We ran r²SCAN on Al2CuPdIr2Ti2 (space group P-4m2) and found that its unscreened Drude plasma energy is 3.68 eV, its minimum unscreened ħω_p over polarizations is 3.57 eV, its ħω of the lowest plasmon is 17.92 eV, its solar-weighted absorptance of an optically thick sample is 50 %, its luminous transmittance of a 10 nm thick film is 27 % and its spectral extent of optical hyperbolicity is 0.00 eV.